DFT results

When In2PtSr [Cmcm] is calculated with r2SCAN meta-GGA, the unit cell volume (16 atoms) is 393.1 Å³ and the volume per atom is 24.57 Å³.
We ran GFN1-xTB (tight binding) on Mo2SSe3 [P3m1] (remark: doubtful: it relaxed to a cell whose proportions differ from the given one's by over 8%) and found that its cell volume V is 117.6 Å³ and its number of formula units Z is 1.
When MnLa2ZnO6 [R-3] is calculated with r2SCAN meta-GGA, the volume of the unit cell (hexagonal axes) is 353.5 Å³, the number of atoms in the cell is 30 and the volume per atom is 11.78 Å³.
When wurtzite MgTe [P63mc] is calculated with PET-OMAD-S (machine-learned potential), the unit-cell volume (4 atoms) is 133.3 Å³.
When LiSb3O4Br2 [Amm2] is calculated with r²SCAN+D4, the cell volume V is 346.4 Å³ and the number of formula units Z is 2.
We ran GGA-PBEsol on tantalum tetratelluride (TaTe4) [P4/mcc] and found that its cell volume V is 285.2 Å³ and its number of formula units Z is 2.
When Al5Au2Mg3 [C2/m] is calculated with r2SCAN meta-GGA, the unit cell volume is 367.8 Å³ and the number of formula units Z is 2.
When Ga7Sr2Li [C222] is calculated with r2SCAN meta-GGA, the unit cell volume (20 atoms) is 414.8 Å³.
We ran r2SCAN meta-GGA on Cu3Ni2Mg [P6/mmm] and found that its cell volume is 77.97 Å³ and its number of formula units Z is 1.
When anatase TiO2 [I41/amd] is calculated with PET-MAD-S 1.6 (machine-learned potential), the unit-cell volume (12 atoms) is 136.0 Å³.
We ran r²SCANh on Ca8Mg8Ti3Si5O32 [Pm] and found that its unit cell volume (Z = 1) is 696.6 Å³.
We ran r²SCAN+U+rVV10 on NiAg5Cl12 [C2/m] and found that its volume of the conventional unit cell is 817.6 Å³ and its number of formula units Z is 2.
We ran r²SCAN+rVV10 on MoHfN [P4/nmm] and found that its volume of the unit cell (Z = 2) is 78.30 Å³.
When BaZn2Si [R3m] is calculated with HSE06 hybrid DFT, the unit cell volume (hexagonal axes) is 295.5 Å³ and the number of atoms in the cell is 12.
When C3H3BrN2O3 [P21/m] is calculated with HSE06+D3, the volume of the unit cell (24 atoms) is 294.3 Å³.
When Au4Ti [I4/m] is calculated with r2SCAN meta-GGA, the cell volume is 169.6 Å³ and the number of formula units Z is 2.
When GaAlS3 [Cmc21] is calculated with rev-vdW-DF2, the unit cell volume is 393.0 Å³, the number of atoms in the cell is 20 and the volume per atom is 19.65 Å³.
When SnGe5Si2 [Cmm2] is calculated with GFN1-xTB (tight binding), the cell volume V is 393.1 Å³, the number of formula units Z is 2 and the volume per atom is 24.57 Å³.
When AlCo3U2 [P63/mmc] is calculated with r2SCAN meta-GGA, the unit cell volume (12 atoms) is 174.8 Å³ and the volume per atom is 14.57 Å³.
We ran vdW-DF-cx on L12 Pb3Na and found that its unit cell volume (Z = 1) is 117.4 Å³.
When Sc2NiSb [Amm2] is calculated with OFR2, the cell volume (8 atoms) is 157.9 Å³.
When Cu3AlSe4 [I-42m] is calculated with r2SCAN meta-GGA, the cell volume is 335.4 Å³ and the number of formula units Z is 2.
When ScAgSn [P-62m] is calculated with SevenNet-0 (machine-learned potential), the unit-cell volume is 196.1 Å³ and the number of atoms in the cell is 9.
We ran GGA-PBEsol on Al6CuNi2Rh3 [C2/m] and found that its unit cell volume is 305.5 Å³ and its number of formula units Z is 2.
We ran r2SCAN meta-GGA on Ge3C [P-4m2] and found that its volume of the unit cell is 67.88 Å³, its number of atoms in the cell is 4 and its volume per atom is 16.97 Å³.
When CuGa2PN4 [I-4] is calculated with r²SCANh, the conventional cell volume (16 atoms) is 165.1 Å³.
When In7AlHg2Sb8Te2 [Pm] is calculated with N12, the unit cell volume is 687.7 Å³ and the number of atoms in the cell is 20.
When CaAg2O2 [I41/amd] is calculated with GGA-PBEsol, the unit cell volume (Z = 4) is 301.8 Å³.
We ran r2SCAN meta-GGA on ScTiN2 [R-3m] and found that its unit cell volume (hexagonal axes, Z = 3) is 123.6 Å³.
When BiSrCdAsO6 [R3] is calculated with r2SCAN meta-GGA, the cell volume V (hexagonal axes, 30 atoms) is 394.3 Å³ and the volume per atom is 13.14 Å³.
We ran r²SCAN+rVV10 on La5Sb2 [C2/c] and found that its volume of the unit cell is 965.2 Å³ and its number of atoms in the cell is 28.
We ran PET-OMat-S (machine-learned potential) on VZrSi2 [Pmn21] and found that its volume of the conventional unit cell (Z = 2) is 123.6 Å³.